Computed values

Fe2P-type Pd2Ge by PBEsol, harmonic -> ratio of the lowest phonon gap's upper edge to its lower (1 if there is no gap) by PBEsol 1.1, zero-point energy by PBEsol 27.0 meV per atom, vibrational entropy at 298 K by PBEsol 111.9 J/(mol K)
MnPt3O6 in #65 by PBEsol, harmonic -> ratio of the lowest phonon gap's upper edge to its lower (1 if there is no gap) by PBEsol 1, zero-point energy by PBEsol 69.2 meV per atom, vibrational entropy at 298 K by PBEsol 191 J/(mol K), harmonic heat capacity at 298 K by PBEsol 186 J/(mol K)
BaAl2Te4 in #97, element: Ba by PBEsol, harmonic -> ratio of the lowest phonon gap's upper edge to its lower (1 if there is no gap) by PBEsol 1.79, zero-point energy by PBEsol 26.1 meV per atom, vibrational entropy at 298 K by PBEsol 295.4 J/(mol K), harmonic heat capacity at 298 K by PBEsol 165.2 J/(mol K), mean frequency of Ba's vibrations by PBEsol 74 cm⁻¹, root-mean-square displacement of Ba along one axis at 298 K by PBEsol 0.135 Å
CdAs2 in Pna21 by PBEsol, harmonic -> ratio of the lowest phonon gap's upper edge to its lower (1 if there is no gap) by PBEsol 1.07, zero-point energy by PBEsol 27.2 meV per atom, vibrational entropy at 298 K by PBEsol 116.7 J/(mol K)
NaBeF3 in P21/c, element: Be by PBEsol, harmonic -> ratio of the lowest phonon gap's upper edge to its lower (1 if there is no gap) by PBEsol 1.02, zero-point energy by PBEsol 64.8 meV per atom, vibrational entropy at 298 K by PBEsol 114.5 J/(mol K), harmonic heat capacity at 298 K by PBEsol 96.5 J/(mol K), mean frequency of Be's vibrations by PBEsol 688 cm⁻¹, root-mean-square displacement of Be along one axis at 298 K by PBEsol 0.116 Å
LaO(OH) in P21 by PBEsol, harmonic -> ratio of the lowest phonon gap's upper edge to its lower (1 if there is no gap) by PBEsol 1.15, zero-point energy by PBEsol 112.4 meV per atom, vibrational entropy at 298 K by PBEsol 77.6 J/(mol K)
LuHfNbO6 in #7 by PBEsol, harmonic -> ratio of the lowest phonon gap's upper edge to its lower (1 if there is no gap) by PBEsol 1, zero-point energy by PBEsol 66.1 meV per atom, vibrational entropy at 298 K by PBEsol 180.9 J/(mol K), harmonic heat capacity at 298 K by PBEsol 171.9 J/(mol K)
La3HfSb5 in P63/mcm by PBEsol, harmonic -> ratio of the lowest phonon gap's upper edge to its lower (1 if there is no gap) by PBEsol 1, zero-point energy by PBEsol 20.2 meV per atom, vibrational entropy at 298 K by PBEsol 385.2 J/(mol K)
Zn2GaSbN4 in #82, element: Sb by PBEsol, harmonic -> ratio of the lowest phonon gap's upper edge to its lower (1 if there is no gap) by PBEsol 1.5, zero-point energy by PBEsol 68.8 meV per atom, vibrational entropy at 298 K by PBEsol 155.2 J/(mol K), mean frequency of Sb's vibrations by PBEsol 205 cm⁻¹, mean force constant of Sb by PBEsol 452 N/m, root-mean-square displacement of Sb along one axis at 0 K by PBEsol 0.0305 Å
KAg2F2 in #166, element: Ag by PBEsol, harmonic -> ratio of the lowest phonon gap's upper edge to its lower (1 if there is no gap) by PBEsol 1, zero-point energy by PBEsol 27.1 meV per atom, vibrational entropy at 298 K by PBEsol 197.0 J/(mol K), harmonic heat capacity at 298 K by PBEsol 118.5 J/(mol K), mean frequency of Ag's vibrations by PBEsol 87 cm⁻¹, root-mean-square displacement of Ag along one axis at 298 K by PBEsol 0.173 Å
Mg16ZrAl12 in #217 by PBEsol, harmonic -> ratio of the lowest phonon gap's upper edge to its lower (1 if there is no gap) by PBEsol 1.05, zero-point energy by PBEsol 36.6 meV per atom, vibrational entropy at 298 K by PBEsol 844 J/(mol K)
RhPtSn in #62, element: Sn by PBEsol, harmonic -> ratio of the lowest phonon gap's upper edge to its lower (1 if there is no gap) by PBEsol 1, zero-point energy by PBEsol 24.0 meV per atom, vibrational entropy at 298 K by PBEsol 119.1 J/(mol K), mean frequency of Sn's vibrations by PBEsol 150 cm⁻¹, mean force constant of Sn by PBEsol 178 N/m, root-mean-square displacement of Sn along one axis at 0 K by PBEsol 0.0347 Å
La2Lu3Pd2Ag2 in #139, element: La by PBEsol, harmonic -> ratio of the lowest phonon gap's upper edge to its lower (1 if there is no gap) by PBEsol 1, zero-point energy by PBEsol 15.0 meV per atom, vibrational entropy at 298 K by PBEsol 453.6 J/(mol K), mean frequency of La's vibrations by PBEsol 62 cm⁻¹, mean force constant of La by PBEsol 35 N/m, root-mean-square displacement of La along one axis at 0 K by PBEsol 0.0474 Å
Ra3SnO4(O2) in #65 by PBEsol, harmonic -> ratio of the lowest phonon gap's upper edge to its lower (1 if there is no gap) by PBEsol 1.59, zero-point energy by PBEsol 44.7 meV per atom, vibrational entropy at 298 K by PBEsol 309 J/(mol K), harmonic heat capacity at 298 K by PBEsol 216 J/(mol K)
LiCd2AlS4 in #121 by PBEsol, harmonic -> ratio of the lowest phonon gap's upper edge to its lower (1 if there is no gap) by PBEsol 1.1, zero-point energy by PBEsol 42.3 meV per atom, vibrational entropy at 298 K by PBEsol 237.6 J/(mol K)
RuOsB2 in #187, element: Ru by PBEsol, harmonic -> ratio of the lowest phonon gap's upper edge to its lower (1 if there is no gap) by PBEsol 1.63, zero-point energy by PBEsol 73.0 meV per atom, vibrational entropy at 298 K by PBEsol 67.6 J/(mol K), mean frequency of Ru's vibrations by PBEsol 244 cm⁻¹, mean force constant of Ru by PBEsol 392 N/m, root-mean-square displacement of Ru along one axis at 0 K by PBEsol 0.0276 Å
scheelite-type NaTcO4 in I41/a, element: Na by PBEsol, harmonic -> ratio of the lowest phonon gap's upper edge to its lower (1 if there is no gap) by PBEsol 1.41, zero-point energy by PBEsol 66.0 meV per atom, vibrational entropy at 298 K by PBEsol 152.4 J/(mol K), harmonic heat capacity at 298 K by PBEsol 114.0 J/(mol K), mean frequency of Na's vibrations by PBEsol 127 cm⁻¹, root-mean-square displacement of Na along one axis at 298 K by PBEsol 0.165 Å
MgNi2Sb in #225, element: Sb by PBEsol, harmonic -> ratio of the lowest phonon gap's upper edge to its lower (1 if there is no gap) by PBEsol 1.63, zero-point energy by PBEsol 29.6 meV per atom, vibrational entropy at 298 K by PBEsol 143.2 J/(mol K), harmonic heat capacity at 298 K by PBEsol 94.0 J/(mol K), mean frequency of Sb's vibrations by PBEsol 135 cm⁻¹, root-mean-square displacement of Sb along one axis at 298 K by PBEsol 0.086 Å
TlScSe2 in #166 by PBEsol, harmonic -> ratio of the lowest phonon gap's upper edge to its lower (1 if there is no gap) by PBEsol 1, zero-point energy by PBEsol 22.5 meV per atom, vibrational entropy at 298 K by PBEsol 172.8 J/(mol K), harmonic heat capacity at 298 K by PBEsol 96.4 J/(mol K)
UNpSe5 in #105 by PBEsol, harmonic -> ratio of the lowest phonon gap's upper edge to its lower (1 if there is no gap) by PBEsol 1, zero-point energy by PBEsol 23.8 meV per atom, vibrational entropy at 298 K by PBEsol 275.8 J/(mol K)
BaSmCu2O5 in P4/mmm by PBEsol, harmonic -> ratio of the lowest phonon gap's upper edge to its lower (1 if there is no gap) by PBEsol 1, zero-point energy by PBEsol 49.8 meV per atom, vibrational entropy at 298 K by PBEsol 218.7 J/(mol K)